First-principles data

## zircon-type yttrium vanadate, Y-site Zr (Zr$_{Y}$)
hybrid DFT (HSE06) results
remark: further charges may be stable
zero-phonon line (ZPL) for hole capture at q = 0: 3.65 eV
E$_{rel}$ (h⁺ capture at q = 0): 1.11 eV
mean energy of the phonons coupled to hole capture by a centre of charge 0: 83 meV
lower-bound Huang-Rhys factor for capture of a hole by the defect with charge 0: 13.4
classical barrier for nonradiative hole capture in charge state 0: 1.44 eV
E$_{em}$ (radiative h⁺ capture, initial charge 0): 2.54 eV

## Sr$_2$ScGaO$_5$ (Ima2, orthorhombic), Ga vacancy (V$_{Ga}$)
r²SCAN with HSE06 band edges results
remark: further charges may be stable
zero-phonon energy for electron capture at a centre of charge -2: 2.60 eV
reorganisation energy λ for electron capture by a centre of charge -2: 1.40 eV
average phonon energy ⟨ħω⟩ for electron trapping at a defect of charge -2: 49 meV
lower limit of the Huang-Rhys parameter for electron capture at q = -2: 28.7
classical energy barrier to non-radiative electron capture by the defect in charge state -2: 0.26 eV
luminescence peak if a centre of charge -2 captures an electron radiatively: 1.20 eV

## BaAlNbO5 (C2/c), F on O's site, site 8f at 0.2 0.43 0.9
r²SCAN with HSE06 band edges results
remark: further charges may be stable
zero-phonon line (ZPL) for hole capture at q = 0: 3.76 eV
E$_{rel}$ (h⁺ capture at q = 0): 1.02 eV
mean energy of the phonons coupled to hole capture by a centre of charge 0: 82 meV
lower-bound Huang-Rhys factor for capture of a hole by the defect with charge 0: 12.4
classical barrier for nonradiative hole capture in charge state 0: 1.82 eV
E$_{em}$ (radiative h⁺ capture, initial charge 0): 2.73 eV

## NaCa$_2$IO$_6$ (P2$_1$/c, monoclinic), antisite Na on the Ca sublattice (Na$_{Ca}$)
r²SCAN with HSE06 band edges results
remark: further charges may be stable
zero-phonon energy for electron capture at a centre of charge 0: 3.41 eV
reorganisation energy λ for electron capture by a centre of charge 0: 1.29 eV
average phonon energy ⟨ħω⟩ for electron trapping at a defect of charge 0: 56 meV
lower limit of the Huang-Rhys parameter for electron capture at q = 0: 23.3
classical energy barrier to non-radiative electron capture by the defect in charge state 0: 0.87 eV
luminescence peak if a centre of charge 0 captures an electron radiatively: 2.12 eV